DFT results

r2SCAN+rVV10 gives a-TiO₂-La₂O₃ (25.8 mol% La₂O₃, balance TiO₂) (remark: a learned potential made the glass) a harmonic heat capacity (100 K) of 0.199 J/(g K), a harmonic heat capacity (150 K) of 0.298 J/(g K), a harmonic heat capacity (200 K) of 0.374 J/(g K), a harmonic heat capacity (250 K) of 0.429 J/(g K), a harmonic heat capacity (300 K) of 0.469 J/(g K) and a harmonic heat capacity (400 K) of 0.520 J/(g K).
DFT-r2SCAN predicts that amorphous Co₇₃B₂₀Zr₇ alloy (remark: a learned potential made the glass) has a harmonic heat capacity (500 K) of 0.457 J/(g K) and a harmonic heat capacity (600 K) of 0.465 J/(g K).